formula  space group  case  theory  result
rocksalt PbTe  Fm-3m, no. 225  temperature: 600, bands: hse06, carriers: holes, doping: 19  perturbation theory (r2SCAN)  high-frequency dielectric constant used as input to AMSET 23.5
Br1 I1 Rb1  I4/mmm, no. 139  -  r2SCAN+rVV10  shortest I–I distance 2.82 angstrom; closest I–Br contact distance 3.11 angstrom; closest Rb–Br contact distance 3.40 angstrom